{"formula": "LiBa5Nb4O15", "sg": "R-3m", "case": "neutral missing Nb atom (VNb) (6-fold site), 25-atom cell, μ_i = μ_i(pure element)", "xc": "PBEsol", "formation enthalpy [eV]": 14.36}
{"formula": "SrRh2P4", "sg": "I4/mmm", "xc": "r2SCAN", "wavelength at the reflectance minimum [nm]": 390, "R at the reflectance dip [%]": 33}